Calculated properties

According to r2SCAN, Rh2Co3PtAl2 (Pmmm) has a net moment of 0.8 μB/atom.

At the r2SCAN level, PdScF$_{6}$ (P$\bar{1}$) shows a mean electron mass of 7.00 m_e.

According to HSE06, a (110)-oriented MnPt$_{2}$Al surface (P4/mmm) (4.0 Å film) (remark: not the ground state) has a net moment of 1.2 μB/atom.

According to PET-MAD-S 1.6+D3(BJ) (machine-learned potential), BaLaBS$_{4}$ (C2/m) has a shear modulus (Hill average) of 25.17 GPa, a Young's modulus (Hill average) of 64.11 GPa, a Poisson's ratio (Hill average) of 0.274, a longitudinal speed of sound in a polycrystal of 4.446 km/s, a transverse speed of sound in a polycrystal of 2.483 km/s and an elastic Debye temperature of 284.8 K.

At the HSE06 level, a neutral Ag vacancy (9-fold site) in Sc3Ag4Ge2 (P31m) (27-atom cell, from the pure elements) (remark: doubtful: it includes the strain energy of another functional's geometry) shows a defect formation energy of 0.3 eV.

At the r2SCAN+U level, Ag5V12O32 (Cm) shows a states at the Fermi level per eV per atom of its element (Ag 4d) of 0.004, a states at the Fermi level per eV per atom of its element (V 3d) of 0.21 and a states at the Fermi level per eV per atom of its element (O 2p) of 0.010.

At the r2SCAN+rVV10 level, tetragonal AlGaAs$_{2}$(100) [zincblende (110)]/orthorhombic ScAlN$_{2}$(110) [wurtzite (10-10)] shows a work of separation of 1.37 J/m², a shortest distance across of 1.88 Å and an interface dipole of 1.63 eV.

At the r2SCAN level, C14 Laves phase YbCd$_{2}$ shows an elastic constant (C11) of 92.8 GPa, an elastic constant (C12) of 33.5 GPa, an elastic constant (C13) of 28.8 GPa, an elastic constant (C33) of 102 GPa and an elastic constant (C44) of 26.8 GPa.

According to r2SCAN+rVV10, ZrTa2Se6 (C2/m) has an interband ε2 (0.5 eV) of 6.3, an interband ε2 (0.75 eV) of 4.4, an interband ε2 (1 eV) of 9.8, an interband ε2 (1.25 eV) of 12, an interband ε2 (1.5 eV) of 13 and an interband ε2 (2 eV) of 7.3.

At the r2SCAN level, a (10$\bar{1}$1)-oriented PuS surface (R$\bar{3}$m) (terminated by a half layer of Pu, with S beneath) shows a tensile surface stress averaged over directions of -0.1 N/m.

According to HSE06, $\mathrm{V_{O}}$ in clinopyroxene ZnSiO$_{3}$ (site 8f at 0.12 0.09 0.64) (remark: further charges may be stable; From another starting structure this defect rearranged the whole cell, so a lower form exists, its energies are upper limits, and its levels may be wrong) has a transition level above valence band (+2/0) of 3.21 eV and a transition level below conduction band (+2/0) of 2.33 eV.

According to r2SCAN with HSE06 band edges, $\mathrm{F_{O}}$ in MgGeTeO$_{6}$ (P$\bar{3}$1c) has a unpaired electrons (charge +1) of 0.00, a unpaired electrons (charge 0) of 1 and a unpaired electrons (charge -1) of 0.00.

At the r2SCAN level, Au2Ge3 (P63/mmc) shows a density of 10.1 g/cm³.

At the r2SCAN level, Ag$_{2}$GeS$_{3}$ (Cc) (remark: signs depend on the cell's orientation) shows a second-harmonic coefficient (d32) of -50.2 pm/V, a second-harmonic coefficient (d12) of 50.2 pm/V, a second-harmonic coefficient (d31) of -16.9 pm/V, a second-harmonic coefficient (d13) of 13.6 pm/V, a second-harmonic coefficient (d33) of -13.2 pm/V and a second-harmonic coefficient (d11) of -10.2 pm/V.

At the r2SCAN+U level, CaV$_{4}$O$_{10}$ (Pmm2) shows a volume of 13 Å³/atom.

At the r2SCAN+rVV10 level, hexagonal molybdenum disulfide (0001)/cubic antiperovskite K$_{3}$OI(100) shows a work of separation of 0.489 J/m², a shortest distance across of 3.21 Å and an interface dipole of 2.00 eV.

According to r2SCAN, La8RuRh2 (C2/m) has a resistivity times mean free path along worst axis of 36.7 ×10⁻¹⁶ Ω m².

According to vdW-DF-cx, Hf$_{5}$MoRu$_{4}$ (P4/mmm) has an energy of formation of -0.6 eV/atom.

According to r2SCAN, Cu2 S4 Ti1 Zn1 (I-42m, tetragonal) has an electron Frohlich coupling of 0.525, an electron polaron binding of 21 meV, an electron polaron mass of 1.3 m_e and a mean longitudinal polar phonon of 39 meV.

According to GW (G₀W₀@r2SCAN), SrCeN$_{2}$ (R$\bar{3}$m) has a quasiparticle weight at valence top of 0.70 and a quasiparticle weight at conduction bottom of 0.79.

At the r2SCAN+U+rVV10 level, KCaFeCl$_{5}$ (C2/c) shows an energy above hull of 58 meV/atom and a density of 2.28 g/cm³.

At the r2SCAN level, GdCoGe (Pnma) shows a mean Bader basin volume (Gd) of 17.5 Å³, a mean Bader basin volume (Co) of 15.8 Å³ and a mean Bader basin volume (Ge) of 21.5 Å³.

At the r2SCAN+rVV10 level, amorphous B45C37H18 at 2.397 g/cm³ (remark: a learned potential made the glass; the glass is under strong stress) shows a Cahill-Pohl minimum thermal conductivity at 300 K of 2.0 W/(m K), a Cahill-Pohl minimum thermal conductivity at high temperature of 4.4 W/(m K), a longitudinal speed of sound of 12.7 km/s and a transverse speed of sound of 7.39 km/s.

At the r2SCAN+SOC level, Bi$_{4}$GeSe$_{7}$ (P$\bar{3}$m1) (remark: The undoped crystal's own electrons and holes change the coefficient by 10 μV/K or more up to 10¹⁸ per cm³ at 300 K, up to 10¹⁹ at 600 K and up to 10²⁰ at 900 K, and the second set's often at heavier doping and lower temperature too. Those values, of which some even have their sign reversed, hang on the gap, and on giving electrons and holes the same relaxation time. r2SCAN usually makes a gap too narrow. HSE06 gives these bands a gap of 0.23 eV) shows a undoped conductivity over relaxation time (300 K) of 0.051 ×10¹⁸ per Ω m s, a undoped conductivity over relaxation time (600 K) of 0.56 ×10¹⁸ per Ω m s and a undoped conductivity over relaxation time (900 K) of 1.8 ×10¹⁸ per Ω m s.

At the r2SCAN level, hexagonal Dy(OH)$_{3}$ (P6$_{3}$/m) shows a highest phonon frequency of 3803 cm-1, a highest longitudinal phonon frequency at gamma of 3803 cm-1, a mean phonon frequency of 883 cm-1, a Debye temperature of the mean phonon frequency of 1694 K, a widest phonon gap of 2945 cm-1 and a zero point energy of 164.2 meV/atom.

According to r2SCAN+rVV10, (NH$_{4}$)$_{2}$PO$_{3}$F (Pna2$_{1}$) has an energy above hull of 0.0 meV/atom, a cohesive energy of 3.94 eV/atom and a density of 1.69 g/cm³.

According to r2SCAN+rVV10, Cs$_{4}$La$_{3}$PuTe$_{8}$ (R$\bar{3}$m) has a mean Bader charge (Cs) of 0.76 e, a mean Bader charge (La) of 1.76 e, a mean Bader charge (Pu) of 1.64 e and a mean Bader charge (Te) of -1.25 e.

At the r2SCAN+SOC level, valence-band holes in AgPb$_{2}$Br$_{5}$ (C2/c) shows a Seebeck coefficient at 900 K (doping 1e+18 per cm³) of 653 μV/K, a Seebeck coefficient at 900 K (doping 1e+19 per cm³) of 455 μV/K, a Seebeck coefficient at 900 K (doping 1e+20 per cm³) of 257 μV/K and a Seebeck coefficient at 900 K (doping 1e+21 per cm³) of 79 μV/K.

At the r2SCAN level, Cu$_{2}$ZnSnS$_{4}$ (I$\bar{4}$) shows a field gradient Vzz (S) of 10.6 ×10²¹ V/m², a field gradient's asymmetry (S) of 0.31, a quadrupole coupling size (S) of 17.8 MHz and a highest NQR line (S) of 9.06 MHz.

According to r2SCAN, Fe5Ni2Pt (I4/mmm) has an electrons per atom (filled shells, Fe 3d) of 6.7, a band centre from the Fermi level (filled shells, Fe 3d) of -3.03 eV, an electrons per atom (filled shells, Ni 3d) of 8.8, a band centre from the Fermi level (filled shells, Ni 3d) of -2.44 eV, an electrons per atom (filled shells, Pt 5d) of 9.0 and a band centre from the Fermi level (filled shells, Pt 5d) of -4.16 eV.

At the r2SCAN+rVV10 level, CsAgNpSe$_{3}$ (Cmcm) shows a mean Bader basin volume (Cs) of 36.9 Å³, a mean Bader basin volume (Ag) of 20.6 Å³, a mean Bader basin volume (Np) of 20.2 Å³ and a mean Bader basin volume (Se) of 33.8 Å³.

At the r2SCAN+U level, MgMnV$_{4}$O$_{12}$ (P1) shows a net moment of 0.3 μB/atom.